magnesium telluride in P-3m1, #164 | r2SCAN+D3(BJ) | unit-cell volume 131.0 Å³ | number of formula units Z 2
cubic PbZrO3 in Pm-3m | r²SCAN | unit-cell volume (Z = 1) 71.95 Å³ | volume per atom 14.39 Å³